Computed values

At the PET-OMat-S (machine-learned potential) level, La3PuBr12 (P-6) shows a conventional cell volume of 509.2 Å³ and a number of atoms in the cell of 16.

According to HSE06+D3(BJ), orthorhombic ZrSSe (Pmn2<sub>1</sub>, No. 31) has a unit cell volume (Z = 4) of 275.5 Å³.

According to r²SCAN, tetragonal CdSn<sub>2</sub>Se<sub>3</sub> (I4/mmm, No. 139) has a volume of the unit cell (Z = 2) of 313.1 Å³.

According to r2SCAN+rVV10, monoclinic NbMn<sub>2</sub>S<sub>6</sub> (C2/m, No. 12) has a unit-cell volume (Z = 2) of 333.6 Å³ and a volume per atom of 18.53 Å³.